Calculated properties

Q: What does r2SCAN give for ThU2Sb2N3 in P4/nmm (remark: the magnetic order is undecided)?
A: The magnetic moment is 2.92 μB/formula unit.

Task: estimate the r2SCAN+U+rVV10 result for BaNi2Co2O8 in P2/m.
Answer: magnetic moment 0.00 μB/formula unit

Task: estimate the PBEsol result for LiRhSe2 (lithium rhodium selenide) in P-3m1.
Answer: magnetic moment 0.00 μB/formula unit

Task: estimate the r2SCAN+U+rVV10 result for NiO2 (nickel(IV) oxide) in Pnma.
Answer: magnetic moment 0.00 μB/formula unit

Task: estimate the r2SCAN result for MnZr2O5 in Cmcm.
Answer: magnetic moment 0.00 μB/formula unit

Q: What does r2SCANh give for SbB2O4F in P31?
A: The magnetic moment is 0.00 μB/formula unit.

Q: What does rVV10+U give for Sm2Ag2ZnHgGa4 in C222 (remark: another spin order may be lower)?
A: The magnetic moment is 12.43 μB/formula unit.

Task: estimate the r2SCAN result for CaB2C6 in Amm2.
Answer: magnetic moment 0.00 μB/formula unit

Task: estimate the HSE06 result for BaCdTi2O6 (barium cadmium titanium oxide) in Fm-3m.
Answer: magnetic moment 0.00 μB/formula unit

Q: What does r2SCAN+U give for ZnMoF5 in C2/c (remark: the magnetic order is undecided)?
A: The magnetic moment is 0.00 μB/formula unit.

Q: What does r2SCAN give for La2Pd4Ge3As in P4mm?
A: The magnetic moment is 0.00 μB/formula unit.

Q: What does r2SCAN give for Y3Fe2B2N3 in I4/mmm?
A: The magnetic moment is 3.22 μB/formula unit.

Task: estimate the r2SCAN result for intermetallic Au5ZnIn in Cmcm.
Answer: magnetic moment 0.00 μB/formula unit

Task: estimate the r2SCAN result for NbO2 (niobium(IV) oxide) in P-1.
Answer: magnetic moment 0.00 μB/formula unit

Task: estimate the HSE06 result for SrCuSb in P63/mmc.
Answer: magnetic moment 0.00 μB/formula unit

Q: What does PBEsol give for Mg2(BO3)F in Pnma?
A: The magnetic moment is 0.00 μB/formula unit.

Q: What does r2SCAN give for Fe5Co6Al in Immm?
A: The magnetic moment is 24.81 μB/formula unit.

Q: What does r2SCAN+rVV10 give for TlZrTe2 in P3m1?
A: The magnetic moment is 0.00 μB/formula unit.

Q: What does r2SCAN give for BaGa2Se4 in Cccm?
A: The magnetic moment is 0.00 μB/formula unit.

Task: estimate the WC result for intermetallic RuAu5 in Cmmm (remark: another spin order may be lower).
Answer: magnetic moment 1.36 μB/formula unit

Q: What does PBE give for WHfMoReSe8 in Pmm2?
A: The magnetic moment is 0.16 μB/formula unit.

Task: estimate the MGGAC result for intermetallic Mn2Fe5Pd in P4mm (remark: another spin order may be lower).
Answer: magnetic moment 19.24 μB/formula unit

Task: estimate the r2SCAN result for ScNb3Ru4 in Im-3m.
Answer: magnetic moment 0.00 μB/formula unit

Q: What does PBEsol give for Na4FeO3 in Cc (remark: other calculations of this phase find no net moment)?
A: The magnetic moment is 4.0 μB/formula unit.

Q: What does LDA give for intermetallic IrCo3 in P-6m2?
A: The magnetic moment is 0.00 μB/formula unit.

Q: What does HSE06 give for La15Mo8SbO48 in Cm?
A: The magnetic moment is 0.00 μB/formula unit.

Q: What does PBEsol+SOC give for intermetallic Co3AgAl4 in Im-3m (remark: another spin order may be lower)?
A: The magnetic moment is 1.14 μB/formula unit.

Q: What does r2SCAN give for Sr2ScPuO6 (strontium scandium plutonium oxide) in P21/c?
A: The magnetic moment is 3.0 μB/formula unit.

Task: estimate the r2SCAN+rVV10 result for Ba3WO5Cl2 in Amm2.
Answer: magnetic moment 0.00 μB/formula unit

Q: What does r2SCAN give for SrCr4S7 in P21?
A: The magnetic moment is 0.00 μB/formula unit.

Task: estimate the HSE06 result for Cs2Bi2O5 (cesium bismuth oxide) in P1.
Answer: magnetic moment 0.00 μB/formula unit

Task: estimate the HSE06 result for BiMoAsO6 in C2.
Answer: magnetic moment 0.00 μB/formula unit